First-principles data

r2SCAN run on KZn₂Po₂ (C2/m, monoclinic) finished: volume of the unit cell (Z = 4) = 731.0 Å³
PBE+D3(BJ) run on ZnPTe₃ (C2/m, monoclinic) finished: volume of the unit cell (20 atoms) = 548.4 Å³
MACE-MPA-0 (machine-learned potential) run on In₂PSb (P3m1, trigonal) finished: volume of the unit cell = 124.6 Å³, number of formula units Z = 1
r2SCAN run on CaMg2In2 (I4/mmm) finished: volume of the unit cell = 265.4 Å³, number of atoms in the cell = 10
HSE06 run on RuIn2 (P4/mmm) finished: volume of the unit cell = 62.70 Å³, number of atoms in the cell = 3, volume per atom = 20.90 Å³
PBEsol run on ScAgGe (P-62m, hexagonal) finished: volume of the unit cell = 160.7 Å³, number of formula units Z = 3
MS-B86bl run on HfFeNiSi₂ (I-4m2, tetragonal) finished: volume of the unit cell = 132.7 Å³, number of atoms in the cell = 10
r2SCAN run on HfTa₃N₆ (P2₁/m, monoclinic) finished: volume of the unit cell = 203.6 Å³, number of formula units Z = 2
r²SCAN+rVV10 run on Tl₄V₂O₇ (P6₃mc, hexagonal) finished: volume of the unit cell (Z = 2) = 557.2 Å³
r2SCAN run on LiBC₃ (Pmma, orthorhombic) finished: volume of the unit cell = 86.20 Å³, number of atoms in the cell = 10
SevenNet-0 (machine-learned potential) run on Y₇InO₁₂ (Pm, monoclinic) finished: volume of the unit cell = 280.3 Å³, number of formula units Z = 1
r²SCAN+U run on CoV₃O₈ (P1, triclinic) finished: volume of the unit cell (12 atoms) = 262.3 Å³